Calculated properties

formula & symmetry & theory & remark & alloy formation enthalpy from the R3̄m parent compounds TlHF₂ and InHF₂ [meV per atom] \\
\hline
Tl₂InH₃F₆ & C2/m & GGA-PBEsol & doubtful: the cell and its end members may not have kept one structure & -0.255 \\